| formula | symmetry | system | functional | γ_surf [J/m^2] |
|---|---|---|---|---|
| Ca7NiSc16Se32 | C2/m | (021) surface | r2SCAN meta-GGA | 0.6 |